Calculated properties

Q: What does r²SCAN+rVV10 give for BaTiSe2S (space group P4/mmm)?
A: The elastic constant (C11) is 113 GPa, the elastic constant (C12) is 44.9 GPa, the elastic constant (C13) is 50.5 GPa, the elastic constant (C33) is 140 GPa, the elastic constant (C44) is 40.7 GPa and the elastic constant (C66) is 29.2 GPa.

Task: estimate the WC result for iron dinitride (space group Pnnm).
Answer: density of states within about 0.4 eV of the Fermi level 0.939 states/eV per atom